* Fe$_{2}$CrCl$_{8}$ (Cm, No. 8): hybrid DFT (HSE06) theoretical smallest direct gap 1.35 eV
* Sm$_{3}$TaO$_{7}$ (C222$_{1}$, No. 20): hybrid DFT (HSE06) (remark: 4f levels left out) theoretical smallest direct gap 5.37 eV, theoretical band gap with SOC 5.02 eV, theoretical smallest direct gap including spin–orbit coupling (SOC) 5.25 eV
* C$_{8}$H$_{12}$Br$_{4}$ (P2$_{1}$/c, No. 14): hybrid DFT (HSE06) theoretical smallest direct gap 5.97 eV, theoretical band gap with SOC 5.84 eV
* Ca3Ga3TaSi2O14 (P321): revPBE+D3 theoretical smallest direct gap 4.17 eV
* YCuSnTe$_{3}$ (P2$_{1}$/m, No. 11): hybrid DFT (HSE06) theoretical smallest direct gap 1.40 eV, theoretical band gap with SOC 0.99 eV, theoretical smallest direct gap including spin–orbit coupling (SOC) 1.35 eV
* Zn$_{4}$OF$_{6}$ (P6$_{3}$mc, No. 186): DFT (r2SCAN) theoretical smallest direct gap 3.00 eV
* Bi$_{2}$Cu$_{2}$HfO$_{4}$Se$_{2}$ (I4/mmm, No. 139): hybrid DFT (HSE06) theoretical smallest direct gap 1.58 eV, theoretical band gap with SOC 0.87 eV, theoretical smallest direct gap including spin–orbit coupling (SOC) 1.09 eV
* δ-yttrium sesquisulfide (P2$_{1}$/m, No. 11), r2SCAN-optimized structure: LAK theoretical smallest direct gap 2.13 eV; vs expt.: band gap 2.58 eV (monoclinic)
* platinous sulfide (PtS) (P4$_{2}$/m, No. 84): GW (G0W0@r2SCAN) theoretical smallest direct gap 1.00 eV, Z$_{VBM}$ 0.75, Z(CBM) 0.76, theoretical band gap with SOC 0.85 eV, theoretical smallest direct gap including spin–orbit coupling (SOC) 0.85 eV; vs expt.: PtS (tetragonal, B17, P42/mmc): optical gap 0.8 eV (polycrystal)
* CrZr$_{6}$I$_{12}$ (R$\bar{3}$, No. 148): hybrid DFT (HSE06) theoretical smallest direct gap 1.66 eV
* Cs$_{2}$Rb$_{3}$NaTa$_{2}$O$_{8}$ (R3, No. 146): PBE0 theoretical smallest direct gap 5.52 eV, density 4.52 g/cm3, energy relative to competing phases 52 meV/atom
* NaTl$_{5}$Cl$_{6}$ (C2/m, No. 12): hybrid DFT (HSE06) theoretical smallest direct gap 3.35 eV, theoretical band gap with SOC 3.12 eV, theoretical smallest direct gap including spin–orbit coupling (SOC) 3.14 eV
* AlRuSbS$_{2}$ (Pca2$_{1}$, No. 29): hybrid DFT (HSE06) theoretical smallest direct gap 1.89 eV
* Hg$_{2}$CdTeSe$_{2}$ (Cmc2$_{1}$, No. 36): hybrid DFT (HSE06) theoretical smallest direct gap 0.46 eV
* C$_{7}$H$_{7}$ClO$_{2}$S (P2$_{1}$/c, No. 14): hybrid DFT (HSE06) theoretical smallest direct gap 4.81 eV, theoretical band gap with SOC 4.81 eV
* Bi$_{12}$RuO$_{20}$ (I23, No. 197): DFT (r2SCAN) theoretical smallest direct gap 1.14 eV
* monoclinic samarium(III) oxide: HSEsol (remark: 4f levels left out) theoretical smallest direct gap 5.36 eV; vs expt.: Sm2O3 (B-form, C2/m): optical gap 5.04 eV (film, 298 K, UV absorption edge)
* Be$_{3}$AlH$_{9}$ (Cc, No. 9): hybrid DFT (HSE06) theoretical smallest direct gap 5.41 eV, theoretical band gap with SOC 5.31 eV
* BaP$_{6}$N$_{12}$H$_{4}$ (Fmm2, No. 42): hybrid DFT (HSE06) theoretical smallest direct gap 5.77 eV, theoretical band gap with SOC 5.77 eV
* tungstic oxide (WO$_{3}$) (P4/nmm, No. 129): hybrid DFT (HSE06) theoretical smallest direct gap 1.76 eV, density 6.94 g/cm3, energy relative to competing phases 8 meV/atom; vs expt.: WO3 (P21/c): smallest direct gap 3.5 eV (direct optical gap, photoelectrochemical), density 7.16 g/cm³ (crystalline, approximate)
* cubic perovskite rubidium trifluoromanganate: r2SCANh theoretical smallest direct gap 5.06 eV
* NdZnB$_{5}$O$_{10}$ (P2$_{1}$/c, No. 14): hybrid DFT (HSE06) (remark: 4f levels left out) theoretical smallest direct gap 7.28 eV
* eitelite Na$_{2}$Mg(CO$_{3}$)$_{2}$: hybrid DFT (HSE06) theoretical smallest direct gap 6.68 eV, theoretical band gap with SOC 6.58 eV
* cesium lanthanum double tungstate (CsLaW$_{2}$O$_{8}$) (C2/c, No. 15): hybrid DFT (HSE06) theoretical smallest direct gap 5.30 eV, theoretical band gap with SOC 5.24 eV, theoretical smallest direct gap including spin–orbit coupling (SOC) 5.26 eV
* RbFeNbSe3 (P21/m): DFT (r2SCAN) theoretical smallest direct gap 0.47 eV
* Rb$_{2}$MnBr$_{5}$ (I4mm, No. 107): hybrid DFT (HSE06) theoretical smallest direct gap 1.38 eV
* Cs$_{2}$ReO$_{2}$Cl$_{4}$ (I4/mmm, No. 139): r2SCAN+rVV10 theoretical smallest direct gap 1.49 eV, theoretical band gap with SOC 1.35 eV
* Ca2CdO2Cl2 (C2/m): hybrid DFT (HSE06) theoretical smallest direct gap 5.01 eV, theoretical band gap with SOC 4.88 eV
* barium nickel diphosphate (BaNiP$_{2}$O$_{7}$) (Pnma, No. 62): hybrid DFT (HSE06) theoretical smallest direct gap 3.55 eV, theoretical band gap with SOC 3.57 eV
* Ba$_{3}$InBi$_{3}$ (Cmce, No. 64): r2SCAN+rVV10 theoretical smallest direct gap 0.27 eV, theoretical band gap with SOC 0.10 eV
* calcium pyroselenite (CaSe$_{2}$O$_{5}$) (C2/c, No. 15): hybrid DFT (HSE06) theoretical smallest direct gap 5.03 eV, theoretical band gap with SOC 4.93 eV
* perovskite potassium zinc trifluoride: hybrid DFT (HSE06) theoretical smallest direct gap 8.07 eV, theoretical band gap with SOC 6.35 eV